{"compound": "InGaAl4N6", "space_group": "Cm", "method": "MACE-MPA-0 (machine-learned potential)", "volume of the conventional unit cell (24 atoms) [Å³]": 278.9}
{"compound": "Be2SbN3", "space_group": "Cmc21", "method": "PET-OMat-S (machine-learned potential)", "cell volume [Å³]": 236.6, "number of formula units Z": 4}
{"compound": "RuCuAl12", "space_group": "Amm2", "method": "r2SCAN", "unit cell volume (Z = 2) [Å³]": 434.5}
{"compound": "Pd4CuGa", "space_group": "Cmmm", "method": "r2SCAN", "volume of the unit cell (12 atoms) [Å³]": 169.2}
{"compound": "ScZnGe", "space_group": "P-62m", "method": "rSCAN", "cell volume V [Å³]": 156.1, "number of atoms in the cell": 9}
{"compound": "1T-VTe2", "method": "r²SCAN+rVV10", "conventional cell volume [Å³]": 78.04, "number of formula units Z": 1, "volume per atom [Å³]": 26.01}
{"compound": "AuCu4In", "space_group": "F-43m", "method": "r²SCAN+SOC", "unit-cell volume [Å³]": 335.7, "number of formula units Z": 4}
{"compound": "Pd2Te", "space_group": "P63/mmc", "method": "r²SCAN+rVV10", "cell volume V [Å³]": 115.4, "number of formula units Z": 2}
{"compound": "Ni3Sn-type La3Al", "method": "r2SCAN", "unit cell volume (8 atoms) [Å³]": 247.4, "volume per atom [Å³]": 30.93}
{"compound": "Ca2Mg10Al3Ga", "space_group": "C2", "method": "HSE03", "cell volume V [Å³]": 764.1, "number of formula units Z": 2}
{"compound": "ScTi4Cu", "space_group": "P4/mmm", "method": "PBEsol", "cell volume (6 atoms) [Å³]": 101.1}
{"compound": "Ca2IrAgC", "space_group": "P4/mmm", "method": "HSE06", "conventional cell volume [Å³]": 102.2, "number of formula units Z": 1}
{"compound": "BeCdO2", "space_group": "I-42d", "method": "r2SCAN", "cell volume (16 atoms) [Å³]": 167.1, "volume per atom [Å³]": 10.45}
{"compound": "HfSiS4", "space_group": "I41/amd", "method": "MACE-MPA-0 (machine-learned potential)", "conventional cell volume (24 atoms) [Å³]": 507.6}
{"compound": "K2PdTe2", "space_group": "Immm", "method": "r2SCAN", "volume of the unit cell [Å³]": 328.1, "number of formula units Z": 2, "volume per atom [Å³]": 32.81}
{"compound": "InGa5N6", "space_group": "P3m1", "method": "PBE", "unit cell volume (12 atoms) [Å³]": 149.5}